Within DFT (r2SCAN), MnRh3Zn3 [R-3m, no. 166] is found to have an electric field gradient V_zz at Mn of 6.22 ×10²¹ V/m², a Mn quadrupolar asymmetry parameter η_Q of 0.00, a size of the Mn NMR quadrupolar coupling C_Q of 49.6 MHz, a max. NQR freq. (Mn) of 14.9 MHz, an electric field gradient V_zz at Rh of 5.92 ×10²¹ V/m² and a Rh quadrupolar asymmetry parameter η_Q of 0.15.

VMnCoIr [Pmmm] was studied in DFT (r2SCAN), where its electric field gradient V_zz at V equals 1.53 ×10²¹ V/m², its V quadrupolar asymmetry parameter η_Q equals 0.41, its size of the V NMR quadrupolar coupling C_Q equals 1.92 MHz, its max. NQR freq. (V) equals 0.405 MHz and its Mn quadrupolar asymmetry parameter η_Q equals 0.95.

Within rev-vdW-DF2, CO [Pnma, no. 62] (at 1 GPa) is found to have a calculated minimum vertical band gap of 5.010 eV.

Within DFT (r2SCAN), Hf3Zr3In2 [Pmmm, no. 47] is found to have an electric field gradient V_zz at In of -0.69 ×10²¹ V/m², an In quadrupolar asymmetry parameter η_Q of 0.95, a size of the In NMR quadrupolar coupling C_Q of 13.0 MHz and a max. NQR freq. (In) of 1.99 MHz.

Within DFT (r2SCAN), HfNb2Pd [P4mm, no. 99] is found to have an average net Bader charge per Hf atom of 1.10 e, an average net Bader charge per Nb atom of 0.11 e and an average net Bader charge per Pd atom of -1.32 e.

Within r2SCAN+rVV10 with HSE06 band edges, F_Se in La3CuSnSe7 [P63, no. 173] (site 6c at 0.1 0.25 0.47, in the growth that favours it most) is found to have a formation energy in the +1 charge state with the Fermi level at the valence band maximum of 0.66 eV, a formation energy in the 0 charge state with the Fermi level at the valence band maximum of 2.72 eV and a formation energy in the -1 charge state with the Fermi level at the valence band maximum of 4.18 eV.

Within r2SCAN+rVV10, TlPbO2Br [P21/m, no. 11] is found to have an electric field gradient V_zz at Tl of 16.3 ×10²¹ V/m², a Tl quadrupolar asymmetry parameter η_Q of 0.97, an electric field gradient V_zz at Pb of -16.4 ×10²¹ V/m², a Pb quadrupolar asymmetry parameter η_Q of 0.85, an electric field gradient V_zz at Br of 34.5 ×10²¹ V/m² and a Br quadrupolar asymmetry parameter η_Q of 0.12.

Within r2SCAN+rVV10, YAlS3 [Ama2, no. 40] (remark: elastically unstable) is found to have a stiffness matrix element C11 of 101 GPa, a stiffness matrix element C12 of 15.1 GPa, a stiffness matrix element C13 of 21.2 GPa, a stiffness matrix element C22 of 24.5 GPa, a stiffness matrix element C23 of 6.9 GPa and a stiffness matrix element C33 of 76.4 GPa.